First-principles data

trigonal GeO2(10-10) on InF3(01-12) by r2SCAN+rVV10 → minimum distance across the interface d_min 1.78 angstrom
As(0001) on MgGeP2(101), lattice match 2 by r2SCAN+rVV10 → minimum distance across the interface d_min 2.31 angstrom, dipole potential step across the interface 0.246 eV
Nb5Si3(110) on K2Te(111), lattice match 2 by r2SCAN+rVV10 → minimum distance across the interface d_min 2.78 angstrom, dipole potential step across the interface 3.06 eV
cubic NbN(100) on Si2CN4(100) by r2SCAN+rVV10 → minimum distance across the interface d_min 1.78 angstrom, dipole potential step across the interface -2.00 eV
P3121 GeO2(10-10) on P3121 GaPO4(10-10), fit 2 by r2SCAN+rVV10 → minimum distance across the interface d_min 1.78 angstrom
PdHg(111) on cubic CdSe(110) by r2SCAN+rVV10 → minimum distance across the interface d_min 2.44 angstrom, dipole potential step across the interface -0.316 eV
WB(001) on cubic GeTe(100) by r2SCAN+rVV10 → minimum distance across the interface d_min 2.25 angstrom, dipole potential step across the interface 0.22 eV
Lu(10-11) on Ca3SnO(110) by r2SCAN+rVV10 → minimum distance across the interface d_min 3.03 angstrom, dipole potential step across the interface 1.38 eV
Fm-3m Ag(100) on Pm-3m KTaO3(100) by r2SCAN+rVV10 → minimum distance across the interface d_min 2.42 angstrom, dipole potential step across the interface 1.85 eV
Pm-3m Ni3Si(110) on F-43m AlAs(110) by r2SCAN+rVV10 → minimum distance across the interface d_min 2.25 angstrom, dipole potential step across the interface -0.41 eV
F-43m BeTe(100) on P-4m2 InGaP2(001) [zincblende (100)], fit 4 by r2SCAN+rVV10 → closest atomic contact across the interface 2.18 angstrom
Pm-3m Ni3Si(100) on R-3c LaAlO3(01-12) by r2SCAN+rVV10 → minimum distance across the interface d_min 1.95 angstrom